Nb4VMo (space group P-3m1)
functional: DFT (r2SCAN)
electronic DOS at the Fermi energy: 1.06 per eV per atom

Pd3Si (space group Pm-3m)
functional: DFT (r2SCAN)
crystallographic density D<sub>x</sub>: 10.18 g cm⁻³
average nearest-neighbor distance: 2.716 Å
a-axis length: 3.841 Å
⟨d⟩ from the Pd site to its 12 NNs: 2.716 Å
expt.: Pd3Si (Pnma): density 10.118 g/cm³ (X-ray)

MgZn5 (space group Cmmm)
functional: DFT (r2SCAN)
worst-axis ρ<sub>0λ</sub>: 9.50 ×10⁻¹⁶ Ω m²

trigonal Al<sub>2</sub>LaYSi<sub>2</sub> (space group P-3m1)
functional: TM
ΔE<sub>f</sub>: -0.7 eV per atom

orthorhombic C<sub>8</sub>H<sub>20</sub>N<sub>2</sub>O<sub>2</sub>Sn (space group Aea2)
functional: r2SCAN+rVV10
number of electrons in occupied 2p states per N atom: 3.2
barycentre of the filled part of the N 2p band referenced to the valence band edge E<sub>v</sub>: -5.17 eV
number of electrons in occupied 1s states per H atom: 0.7
barycentre of the filled part of the H 1s band referenced to the valence band edge E<sub>v</sub>: -5.93 eV
number of electrons in occupied 5s states per Sn atom: 1.6
barycentre of the filled part of the Sn 5s band referenced to the valence band edge E<sub>v</sub>: -3.96 eV

Ba10Ni5O17 (space group Immm), (001) surface
functional: DFT (r2SCAN)
WF: 2.4 eV

BL NaW<sub>2</sub>O<sub>2</sub>Br<sub>6</sub>
functional: r2SCAN+rVV10
remark: this method failed a lab check: normal stiffness
normal stiffness per unit area: 44.3 GPa/nm

triclinic Ta<sub>2</sub>Sr<sub>6</sub>O<sub>11</sub> (space group P1)
functional: DFT (r2SCAN)
distance to the convex hull: 0.0 meV atom⁻¹
E<sub>coh</sub>: 6.27 eV per atom
crystallographic density D<sub>x</sub>: 6.02 g cm⁻³
ΔE<sub>f</sub> with SOC: -3.218 eV per atom
expt.: Ta2Sr6O11 (phase not stated): density 6.088 g/cm³ (X-ray density)

orthorhombic DyPoBr (space group Pmmn)
functional: r2SCAN+rVV10
V/N: 36 A^3/atom

Sc3Mn4Ge4 (space group Immm)
functional: DFT (r2SCAN)
Fermi-level DOS projected onto Sc 3d orbitals (per eV per Sc atom): 0.91
Fermi-level DOS projected onto Mn 3d orbitals (per eV per Mn atom): 0.86
Fermi-level DOS projected onto Ge 4s orbitals (per eV per Ge atom): 0.015
Fermi-level DOS projected onto Ge 4p orbitals (per eV per Ge atom): 0.21

LaSeCl (space group Pnma), at 600 K
functional: r2SCAN+rVV10
median heat-carrier MFP: 7.1 nm
thermal-conductivity-weighted median phonon group velocity: 2.2 km s⁻¹
median phonon scattering time for heat-carrying modes: 3.0 ps

orthorhombic Ta<sub>3</sub>N<sub>5</sub>
functional: GW (G₀W₀@r2SCAN)
calculated direct gap E<sub>g</sub>^dir: 2.45 eV
Z(VBM): 0.76
quasiparticle renormalization factor Z at the CBM: 0.79
calculated SOC-corrected band gap: 2.20 eV
calculated minimum direct band gap with spin-orbit coupling: 2.45 eV

tetragonal SnCd<sub>4</sub>Se<sub>5</sub> (space group I4/mmm), uniaxial [110] strain of +2%, laterally clamped
functional: DFT (r2SCAN)
lowest zone-centre optic mode frequency (negative when imaginary): 28.61 cm^-1

tetragonal Sn<sub>2</sub>HgMgP<sub>4</sub> (space group I-4), hydrogen at an interstitial site
functional: r2SCAN+rVV10 with HSE06 band edges
(+/-) transition level above the valence band: 1.22 eV
(+/-) transition level below the conduction band: 0.12 eV

monoclinic MnSb<sub>4</sub>O<sub>12</sub> (space group P2)
functional: r2SCAN+U
remark: the magnetic order is undecided
magnetic moment per atom: 0.2 μB/atom

orthorhombic Sm<sub>2</sub>TlF<sub>7</sub> (space group Cmmm)
functional: DFT (r2SCAN)
remark: 4f levels left out
distance to the convex hull: 78 meV atom⁻¹
crystallographic density D<sub>x</sub>: 5.73 g cm⁻³
ΔE<sub>f</sub> with SOC: -3.869 eV per atom

cubic IrRhYLa (space group F-43m)
functional: DFT (r2SCAN)
average net Bader charge per La atom: 1.36 e
average net Bader charge per Y atom: 1.67 e
average net Bader charge per Rh atom: -1.25 e
average net Bader charge per Ir atom: -1.78 e

orthorhombic Pt<sub>3</sub>Nb<sub>2</sub> (space group Immm)
functional: DFT (r2SCAN)
imaginary part of the interband dielectric function at 3 eV: 23
imaginary part of the interband dielectric function at 5 eV: 13

orthorhombic VNi<sub>3</sub>Se<sub>2</sub>S<sub>2</sub> (space group Cmm2)
functional: DFT (r2SCAN)
magnetic moment per atom: 0.4 μB/atom

monoclinic PbHSe (space group P2<sub>1</sub>/c)
functional: r2SCAN+rVV10
Pb-site V<sub>zz</sub>: -18.3 ×10²¹ V/m²
EFG asymmetry parameter η at the Pb site: 0.03
H-site V<sub>zz</sub>: 3.07 ×10²¹ V/m²
EFG asymmetry parameter η at the H site: 0.01
size of the H NMR quadrupolar coupling C<sub>Q</sub>: 0.212 MHz
highest H NQR frequency: 0.160 MHz

cubic GaCuRuSc (space group F-43m)
functional: DFT (r2SCAN)
number of electrons in occupied 3d states per Sc atom: 1.9
E<sub>F</sub>-referenced center of mass of the occupied Sc 3d partial DOS: -2.46 eV
number of electrons in occupied 4d states per Ru atom: 7.6
E<sub>F</sub>-referenced center of mass of the occupied Ru 4d partial DOS: -2.05 eV
number of electrons in occupied 3d states per Cu atom: 9.7
E<sub>F</sub>-referenced center of mass of the occupied Cu 3d partial DOS: -3.67 eV

orthorhombic CaCl<sub>2</sub>O<sub>4</sub> (space group Ccce), T = 300 K
functional: r2SCAN+rVV10
median heat-carrier MFP: 16 nm
thermal-conductivity-weighted median phonon group velocity: 2.7 km s⁻¹
median phonon scattering time for heat-carrying modes: 4.9 ps

monoclinic AcSrK<sub>2</sub>O<sub>4</sub> (space group P2/m)
functional: DFT (r2SCAN)
magnetic moment on the actinium atom: 0.07 μ_B

TaW3Se7Te (space group P3m1)
functional: BEEF-vdW
electronic density of states near the Fermi level (within about 0.4 eV): 0.262 states/eV per atom

PtC10N2H8Br2Cl2 (space group P-1)
functional: r2SCAN+rVV10 shifted to the HSE06 gap
static index of refraction (electronic only): 1.92
high-frequency dielectric constant: 3.70
real part of the complex refractive index at 589 nm: 1.99
Δn (long-wavelength limit): 0.392
optical anisotropy Δn (589 nm): 0.444
constringence: 20

orthorhombic GaSbS<sub>3</sub> (space group Pnma)
functional: r2SCAN+rVV10
average net Bader charge per Ga atom: 1.31 e
average net Bader charge per Sb atom: 1.29 e
average net Bader charge per S atom: -0.87 e

trigonal Mg<sub>2</sub>CaSb<sub>2</sub>(10-11) surface (space group P-3m1), top layer Mg, then Sb
functional: r2SCAN+rVV10
shift of the outer Mg atoms toward the vacuum, relative to the slab midplane: -0.32 Å

tetragonal CuCs<sub>4</sub>KO<sub>2</sub>Se (space group P4/mmm)
functional: hybrid DFT (HSE06)
crystallographic density D<sub>x</sub>: 3.944 g cm⁻³
average nearest-neighbor distance: 2.641 Å
a-axis length: 5.960 Å
c lattice constant: 8.834 Å
⟨d⟩ from the Cs site to its 2 NNs: 2.999 Å

In2AsP (space group I-42d), As on In's site
functional: r2SCAN+rVV10 with HSE06 band edges
no-phonon line energy for electron trapping by the defect in charge state +2: 0.58 eV
relaxation energy for electron capture in charge state +2: 0.21 eV
average phonon energy for electron capture in charge state +2: 28 meV
lower-bound Huang-Rhys factor for capture of an electron by the defect with charge +2: 7.6
classical activation energy for non-radiative electron capture by a centre of charge +2: 0.15 eV
luminescence band maximum for radiative capture of an electron by the defect with charge +2: 0.36 eV

orthorhombic AlO<sub>2</sub>H (space group Pmn2<sub>1</sub>)
functional: r2SCAN shifted to the HSE06 gap
static index of refraction (electronic only): 1.69
high-frequency dielectric constant: 2.87
real part of the complex refractive index at 589 nm: 1.71
Δn (long-wavelength limit): 0.055
optical anisotropy Δn (589 nm): 0.056
constringence: 96
expt.: AlO2H (diaspore, Pnma): size of the birefringence 0.048 (single crystal, at 589 nm); AlO2H (boehmite, Cmcm): refractive index 1.66 (at 589 nm, average over directions)

non-crystalline gallium-oxygen (40 at.% Ga and 60 at.% O), oxygen vacancy defect, site-to-site average
functional: hybrid DFT (HSE06)
remark: this method failed its lab check; a learned potential made the glass
effective correlation energy U_eff at q = +1: -1.15 eV
effective correlation energy U_eff at q = 0: 2.31 eV
effective correlation energy U_eff at q = -1: -0.79 eV

LaGaO<sub>3</sub>(110) covered by Ta<sub>2</sub>C(0001)
functional: r2SCAN+rVV10
shortest interatomic distance across the interface: 2.13 Å
interface dipole Δ: 1.44 eV